Compound & Symmetry & Functional & Result \\
\hline
wurtzite indium antimonide & P6$_{3}$mc, no. 186 & PBE+D3(BJ) & unit cell volume (4 atoms) 139.1 Å³ \\
Y$_{4}$Cu$_{2}$AuSb$_{8}$ & I$\bar{4}$2m, no. 121 & r2SCAN+rVV10 & unit cell volume 723.9 Å³; number of formula units Z 2 \\
TiZn & P4/nmm & HISS & unit cell volume 62.00 Å³; number of formula units Z 2; volume per atom 15.50 Å³ \\
rock-salt scandium nitride & Fm$\bar{3}$m, no. 225 & TPSS & volume of the conventional unit cell 91.92 Å³; number of atoms in the cell 8 \\
Ga2SbBi & I-42d & r2SCAN & unit cell volume 486.0 Å³; number of formula units Z 4 \\
HfV$_{2}$Ta$_{6}$C$_{6}$ & Immm, no. 71 & PET-OMat-S (machine-learned potential) & conventional cell volume (Z = 2) 381.8 Å³ \\
Ta$_{4}$Re$_{3}$ & I4/mmm, no. 139 & r2SCAN & cell volume 230.4 Å³; number of atoms in the cell 14 \\
Hf$_{3}$Zr$_{3}$PdSb$_{2}$ & P$\bar{6}$2m, no. 189 & r2SCAN & conventional cell volume 193.6 Å³; number of formula units Z 1 \\
Hf4Sn2SiGeO16 & Pmmm & PBE & unit-cell volume 283.0 Å³; number of formula units Z 1 \\
Cs2ZnGe3S8 & P21/c & BLYP & cell volume (Z = 4) 1915 Å³ \\
Ta$_{4}$Ru & I4/m, no. 87 & PBEsol & volume of the unit cell (10 atoms) 167.0 Å³ \\
ScAl$_{2}$BN$_{4}$ & Pm, no. 6 & LDA & cell volume V (Z = 1) 79.23 Å³ \\
RuNiCu & P4mm & r2SCAN & volume of the conventional unit cell 72.23 Å³; number of formula units Z 2 \\
Mn$_{3}$B$_{4}$ & C2/m, no. 12 & PBEsol & unit-cell volume 108.1 Å³; number of formula units Z 2 \\
Sb2Se2Te & R3m & rev-vdW-DF2 & volume of the unit cell (hexagonal axes, 15 atoms) 432.3 Å³; volume per atom 28.82 Å³ \\
MgY$_{2}$Zn$_{4}$ & C2/m, no. 12 & r2SCAN+D3(BJ)-ATM & unit cell volume 274.6 Å³; number of formula units Z 2 \\